Calculated properties

| crystal | symmetry | case | method | result |
|---|---|---|---|---|
| Y-Al compound YAl | #63 | - | DFT-PBEsol | B0 63 GPa |
| V-Cr-Mn compound VCrMn3 | #63 | - | r2SCAN+SOC | μ_orb of V (spins ∥ b) -0.021 μ_B; mL(V) with spins along the a direction -0.021 μ_B |
| 1T-ZrSe2 | #164 | nitrogen incorporated on the selenium sublattice (N_Se), Δμ at the growth limit of lowest defect ΔHf | r2SCAN+rVV10 with HSE06 band edges | energy of defect formation with the Fermi level at the gap centre 0.90 eV |
| HfMo2 (100) grown on Na3PaF8 (001) | - | - | r2SCAN+rVV10 | shortest nearest-neighbor distance across the interface 2.31 angstrom; interfacial dipole shift 2.44 eV |